r2SCAN with hybrid band edges run on SiO2/GaN insulator-semiconductor interface (remark: a learned potential made the glass; this method failed a lab check: barrier for electrons) finished: electron barrier = 3.74 eV [lab value: the interface of GaN with SiO2: conduction band offset 3.6 eV (SiO2's edge is the higher, plasma oxidation of Si, XPS)]
r2SCAN with hybrid band edges run on Ba0.6Ga0.4O1.2/4H-SiC insulator-semiconductor interface (remark: a learned potential made the glass; this method failed a lab check: barrier for electrons) finished: electron barrier = -0.088 eV
r2SCAN with HSE06 band edges run on AlGaSb2(110)/RhO2 interface (remark: this method failed its lab check) finished: electron barrier = 1.02 eV, hole barrier = -0.17 eV
r2SCAN+rVV10 with HSE06 band edges run on P4/mmm TiAl(101) on P3221 SiO2(10-10) (remark: this method failed a lab check: a barrier's change between two metals on one substrate) finished: electron barrier = 2.44 eV, hole barrier = 5.42 eV
r2SCAN+rVV10 with HSE06 band edges run on Pm-3m SrHg(110) on Fd-3m CoAl2O4(110) (remark: this method failed a lab check: a barrier's change between two metals on one substrate) finished: electron barrier = 2.34 eV, hole barrier = 2.75 eV
r2SCAN with HSE06 band edges run on AlGaN2(0001)/ScCu interface (remark: this method failed its lab check) finished: electron barrier = 2.07 eV, hole barrier = 2.12 eV
r2SCAN with HSE06 band edges run on Nb2AlC on GaN(10-10) (remark: this method failed its lab check) finished: electron barrier = 0.73 eV, hole barrier = 2.42 eV
r2SCAN+rVV10 with HSE06 band edges run on Pd7Se4(010)/AlP(100) interface (remark: this method failed a lab check: a barrier's change between two metals on one substrate) finished: electron barrier = 1.18 eV, hole barrier = 1.08 eV
r2SCAN with HSE06 band edges run on GaAs(001)/NbPt2 interface (remark: this method failed its lab check) finished: electron barrier = 0.60 eV, hole barrier = 0.63 eV
r2SCAN+rVV10 with HSE06 band edges run on NiSb(10-10)/AlSb(110) interface (remark: this method failed a lab check: a barrier's change between two metals on one substrate) finished: electron barrier = 1.03 eV, hole barrier = 0.520 eV
r2SCAN+rVV10 with HSE06 band edges run on PrCd(110)/BaMg2P2(0001) interface (remark: this method failed a lab check: a barrier's change between two metals on one substrate; 4f levels left out) finished: electron barrier = 0.36 eV, hole barrier = 1.40 eV
r2SCAN with HSE06 band edges run on AlSb(001)/Yb3Si5 interface (remark: this method failed a lab check: a barrier's change between two contacts on one III–V crystal; this method failed a lab check: a barrier's change between two nitrides or other such compounds on Si or Ge) finished: electron barrier = 0.664 eV, hole barrier = 0.907 eV
r2SCAN+rVV10 with HSE06 band edges run on Au(111)/SrTa2O6(100) interface (remark: this method failed a lab check: a barrier's change between two metals on one substrate) finished: electron barrier = 1.19 eV, hole barrier = 3.61 eV
r2SCAN with HSE06 band edges run on Si(111)/TiSi2 interface, with interfacial Zn (remark: this method failed its lab check) finished: electron barrier = 0.63 eV, hole barrier = 0.49 eV
r2SCAN+rVV10 with HSE06 band edges run on P63/mmc Ti2InN(0001) on Pnma SrCaSn(100) (remark: this method failed a lab check: a barrier's change between two metals on one substrate) finished: electron barrier = 0.455 eV, hole barrier = 0.164 eV
r2SCAN with HSE06 band edges run on 6H-SiC(0001)/Mo interface (remark: this method failed its lab check) finished: electron barrier = 0.60 eV, hole barrier = 2.31 eV [lab value: Mo on SiC (6H): Schottky barrier for electrons 0.7 eV (300 K, n-type, C-V), Schottky barrier for holes 1.6 eV (300 K, p-type, I-V)]
r2SCAN+rVV10 with HSE06 band edges run on LaScO3(100)/Hf(0001) interface finished: electron barrier = 1.31 eV
r2SCAN with hybrid band edges run on CaO/Ge7Sn insulator-semiconductor interface (remark: a learned potential made the glass; this method failed its lab check) finished: electron barrier = 2.473 eV, hole barrier = 2.276 eV
r2SCAN+rVV10 with HSE06 band edges run on Fm-3m Ag(111) on Cmc21 Al4CO4(110) (remark: this method failed a lab check: a barrier's change between two metals on one substrate) finished: electron barrier = 2.46 eV, hole barrier = 2.75 eV
r2SCAN+rVV10 with HSE06 band edges run on WN(0001)/InGaO3(0001) interface (remark: this method failed a lab check: a barrier's change between two metals on one substrate) finished: electron barrier = 0.17 eV, hole barrier = 3.13 eV
r2SCAN with HSE06 band edges run on InAlAs2(110)/Pd interface (remark: this method failed a lab check: a barrier's change between two contacts on one III–V crystal; this method failed a lab check: a barrier's change between two nitrides or other such compounds on Si or Ge) finished: electron barrier = 0.64 eV, hole barrier = 0.72 eV
r2SCAN with HSE06 band edges run on Si(111)/PdSn interface (remark: this method failed its lab check) finished: electron barrier = 0.66 eV, hole barrier = 0.46 eV
r2SCAN+rVV10 with HSE06 band edges run on Al(111)/TlF(100) interface (remark: this method failed a lab check: a barrier's change between two metals on one substrate) finished: electron barrier = 1.03 eV, hole barrier = 2.46 eV
r2SCAN with HSE06 band edges run on Si(111)/Ti5Si3 interface, with interfacial S (remark: this method failed its lab check) finished: electron barrier = 0.42 eV, hole barrier = 0.70 eV
r2SCAN+rVV10 with HSE06 band edges run on Ta(110)/TiO2(100) [P42/mnm] interface (remark: this method failed a lab check: a barrier's change between two metals on one substrate) finished: electron barrier = 0.46 eV, hole barrier = 2.91 eV
r2SCAN+rVV10 with HSE06 band edges run on InSe monolayer supported on PdTe2 (remark: this method failed a lab check: a barrier's change between two contacts, against spectra) finished: electron barrier = 0.665 eV, hole barrier = 1.747 eV
r2SCAN+rVV10 with HSE06 band edges run on tetragonal zirconia-structured HfO2(101)/Au(001) interface finished: electron barrier = 2.69 eV [lab value: Au on HfO2: Schottky barrier for electrons 3.7 eV (film, internal photoemission)]
r2SCAN+rVV10 with HSE06 band edges run on Pd3Sn(110)/HfSiO4(101) interface (remark: this method failed a lab check: a barrier's change between two metals on one substrate) finished: electron barrier = 4.16 eV, hole barrier = 3.13 eV
r2SCAN with HSE06 band edges run on InGaP2(110)/YSn3 interface (remark: this method failed its lab check) finished: electron barrier = 0.82 eV, hole barrier = 0.91 eV
r2SCAN+rVV10 with HSE06 band edges run on ScNi2(110)/La2SiO5(100) interface (remark: this method failed a lab check: a barrier's change between two metals on one substrate) finished: electron barrier = 2.03 eV, hole barrier = 4.21 eV
r2SCAN+rVV10 with HSE06 band edges run on ZrSi2(021)/BaZnF4(010) interface (remark: this method failed a lab check: a barrier's change between two metals on one substrate) finished: electron barrier = 2.13 eV, hole barrier = 5.04 eV
r2SCAN with HSE06 band edges run on O-terminated diamond(111)/NbB2 interface (remark: this method failed its lab check) finished: electron barrier = 3.68 eV, hole barrier = 1.62 eV